First-principles data

At the r2SCAN meta-GGA level, InAsO4·H2O (space group P-1) shows an average vibrational frequency of the indium atoms of 166 cm^-1, an average vibrational frequency of the hydrogen atoms of 1657 cm^-1, an average vibrational frequency of the arsenic atoms of 332 cm^-1 and an average vibrational frequency of the oxygen atoms of 455 cm^-1.

At the r2SCAN meta-GGA level, strontianite (CO3Sr) shows an average vibrational frequency of the strontium atoms of 136 cm^-1, an average vibrational frequency of the carbon atoms of 1011 cm^-1 and an average vibrational frequency of the oxygen atoms of 492 cm^-1.

According to r2SCAN meta-GGA, UOF4 (space group R3m) has an average vibrational frequency of the uranium atoms of 146 cm^-1, an average vibrational frequency of the oxygen atoms of 410 cm^-1 and an average vibrational frequency of the fluorine atoms of 266 cm^-1.

According to r2SCAN+rVV10, HgCdSeS (space group R3m) has an average vibrational frequency of the mercury atoms of 58 cm^-1, an average vibrational frequency of the cadmium atoms of 95 cm^-1, an average vibrational frequency of the selenium atoms of 150 cm^-1 and an average vibrational frequency of the sulfur atoms of 240 cm^-1.

According to r2SCAN meta-GGA, BaCaF7Sb (space group No. 14) has an average vibrational frequency of the barium atoms of 92 cm^-1, an average vibrational frequency of the calcium atoms of 222 cm^-1, an average vibrational frequency of the antimony atoms of 158 cm^-1 and an average vibrational frequency of the fluorine atoms of 241 cm^-1.

At the r2SCAN meta-GGA level, F3PdTl (space group No. 221) shows an average vibrational frequency of the thallium atoms of 40 cm^-1, an average vibrational frequency of the palladium atoms of 174 cm^-1 and an average vibrational frequency of the fluorine atoms of 217 cm^-1.

At the r2SCAN+rVV10 level, CoMnSe2 (space group No. 115) shows an average vibrational frequency of the cobalt atoms of 151 cm^-1, an average vibrational frequency of the manganese atoms of 183 cm^-1 and an average vibrational frequency of the selenium atoms of 138 cm^-1.

According to r2SCAN meta-GGA, CuHg2InS4 (space group No. 31) has a DOS-weighted average phonon frequency ω_av of 167 cm^-1, a Debye characteristic temperature from the first moment of the phonon spectrum of 320 K, a maximum phonon gap width Δω_max of 70 cm^-1, an energy of zero-point lattice vibrations of 31.0 meV/atom and a specific heat at constant volume at 298 K of 0.262 kJ/(kg K).

At the r2SCAN+rVV10 level, Mg5MnSb4 (space group No. 156) shows an average vibrational frequency of the magnesium atoms of 192 cm^-1, an average vibrational frequency of the manganese atoms of 138 cm^-1 and an average vibrational frequency of the antimony atoms of 101 cm^-1.

According to r2SCAN meta-GGA, EuFe2P2 (space group No. 139) has a DOS-weighted average phonon frequency ω_av of 217 cm^-1, a Debye characteristic temperature from the first moment of the phonon spectrum of 415 K, a maximum phonon gap width Δω_max of 6 cm^-1, an energy of zero-point lattice vibrations of 40.3 meV/atom and a specific heat at constant volume at 298 K of 0.344 kJ/(kg K).

At the r2SCAN+U+rVV10 level, molysite (Cl3Fe) (space group No. 148) shows an average vibrational frequency of the iron atoms of 187 cm^-1 and an average vibrational frequency of the chlorine atoms of 187 cm^-1.

According to r2SCAN meta-GGA, B2Ba2O6Sr (space group No. 12) has an average vibrational frequency of the barium atoms of 98 cm^-1, an average vibrational frequency of the strontium atoms of 156 cm^-1, an average vibrational frequency of the boron atoms of 879 cm^-1 and an average vibrational frequency of the oxygen atoms of 433 cm^-1.

According to r2SCAN+rVV10, FGaTe (space group No. 58) has an average vibrational frequency of the gallium atoms of 183 cm^-1, an average vibrational frequency of the tellurium atoms of 116 cm^-1 and an average vibrational frequency of the fluorine atoms of 249 cm^-1.

According to r2SCAN+rVV10, Ti(IO3)4 (space group P-1) has an average vibrational frequency of the titanium atoms of 296 cm^-1, an average vibrational frequency of the iodine atoms of 192 cm^-1 and an average vibrational frequency of the oxygen atoms of 412 cm^-1.

According to r2SCAN meta-GGA, F4KOV (space group No. 14) has an average vibrational frequency of the potassium atoms of 109 cm^-1, an average vibrational frequency of the vanadium atoms of 393 cm^-1, an average vibrational frequency of the oxygen atoms of 440 cm^-1 and an average vibrational frequency of the fluorine atoms of 304 cm^-1.

According to r2SCAN+U, Mn2NiO6 (space group No. 162) has a DOS-weighted average phonon frequency ω_av of 387 cm^-1, a Debye characteristic temperature from the first moment of the phonon spectrum of 743 K, a maximum phonon gap width Δω_max of 65 cm^-1, an energy of zero-point lattice vibrations of 72.1 meV/atom and a specific heat at constant volume at 298 K of 0.627 kJ/(kg K).

According to r2SCAN meta-GGA, Ag3Ca4F12 (space group No. 204) has an average vibrational frequency of the silver atoms of 95 cm^-1, an average vibrational frequency of the calcium atoms of 231 cm^-1 and an average vibrational frequency of the fluorine atoms of 225 cm^-1.

According to r2SCAN meta-GGA, F3NSr3 (space group No. 221) has an average vibrational frequency of the strontium atoms of 135 cm^-1, an average vibrational frequency of the nitrogen atoms of 365 cm^-1 and an average vibrational frequency of the fluorine atoms of 198 cm^-1.

According to r2SCAN meta-GGA, Sr3Pt2O6 (space group C2/c) has an average vibrational frequency of the strontium atoms of 139 cm^-1, an average vibrational frequency of the platinum atoms of 174 cm^-1 and an average vibrational frequency of the oxygen atoms of 421 cm^-1.